DFT results

PBEsol+DMFT run on SrRh2O6 (P-31m) finished: highest long-lived on-site d-electron moment in the paramagnetic (PM) phase = 0.479 μ_B, largest instantaneous d-shell magnetic moment = 1.544 μ_B, quasiparticle mass enhancement 1/Z = 1.339